Crystal	Space group	Functional	Remark	Result
BiTeCl	P63mc	r2SCAN+SOC	The undoped crystal's own electrons and holes change the coefficient by 10 μV/K or more up to 10¹⁸ per cm³ at 600 K and up to 10¹⁹ at 900 K, and the second set's often at heavier doping and lower temperature too. Those values, of which some even have their sign reversed, hang on the gap, and on giving electrons and holes the same relaxation time. r2SCAN usually makes a gap too narrow. HSE06 gives these bands a gap of 0.78 eV	undoped Seebeck coefficient (300 K) -391 μV/K; undoped Seebeck coefficient (600 K) -277 μV/K; undoped Seebeck coefficient (900 K) -223 μV/K
chalcopyrite copper gallium disulfide	-	r2SCAN+SOC	-	undoped Seebeck coefficient (900 K) -489 μV/K
YMgInS4	Imma, no. 74	HSE06+SOC	-	undoped Seebeck coefficient (a, 900 K) -676 μV/K; undoped Seebeck coefficient (b, 900 K) -643 μV/K; undoped Seebeck coefficient (c, 900 K) -635 μV/K
Ag5BiSe4	Immm, no. 71	HSE06+SOC	-	undoped Seebeck coefficient (300 K) 61 μV/K; undoped Seebeck coefficient (600 K) 37 μV/K; undoped Seebeck coefficient (900 K) 22 μV/K